First-principles data

We ran r2SCAN on Zr4Pt2N [Fd-3m] and found that its nitrogen electric field gradient (V$_{zz}$) is 0.83 ×10²¹ V/m², its N quadrupolar asymmetry parameter η$_Q$ is 0.00, its magnitude of the N quadrupole coupling constant is 0.410 MHz and its position of the highest-frequency peak in the nitrogen NQR spectrum is 0.308 MHz. When tetragonal Ti$_2$TaSb [P4/mmm] is calculated with LDA, the volume is 17.1 Å³ per atom. When Sn$_\text{Nb}$ (q = 0) (next to 6 Sn and 8 V) in trigonal Nb$_3$V$_4$Sn$_2$ [P-3m1] (36-atom supercell) is calculated with PBEsol+DMFT, the largest persistent d-electron local moment in the paramagnet is 0.571 μ_B and the maximum equal-time d-shell moment is 2.034 μ_B. We ran r2SCAN on X2-lutetium oxyorthosilicate [C2/c] (600 K) and found that its cutoff frequency for 50% of the phonon heat transport is 48 cm^-1 and its cutoff frequency for 90% of the phonon heat transport is 195 cm^-1.